Calculated properties

cubic intermetallic KNa2Bi [No. 225] by a learned potential, quasi-harmonic to first order, on a structure that the potential relaxed and DFT didn't -> α_L (directional avg., 300 K, ML potential) 42.5 10⁻⁶/K, Grüneisen γ (300 K, ML potential) 1.81, constant-volume temperature derivative of pressure at 300 K from a machine-learned force field 2.42 MPa/K, linear thermal expansion coefficient along the a axis at 300 K from a machine-learning potential 42.5 10⁻⁶/K, coefficient of thermal expansion in the b direction at 300 K calculated with a machine learning interatomic potential 42.5 10⁻⁶/K, axial thermal expansivity (1/c)(dc/dT) at 300 K from an ML potential 42.5 10⁻⁶/K